Simulation summary

We ran optB86b-vdW on ilmenite-type nickel titanate (remark: in its own antiferromagnetic order) and found that its total magnetic moment is 0.00 μB/formula unit.
When barium iron lead carbide (Ba2FePbC6) in P4/mmm is calculated with DFT-PBEsol (remark: another spin order may be lower), the total magnetic moment is 3.02 μB/formula unit.
We ran r2SCAN+U on nickel iron oxide (Ni6FeO7) in Amm2 and found that its total magnetic moment is 0.00 μB/formula unit.
When lanthanum cerium copper silicide (LaCeCu2Si2) in P-6m2 is calculated with DFT (r2SCAN) (remark: another spin order may be lower), the total magnetic moment is 1.02 μB/formula unit.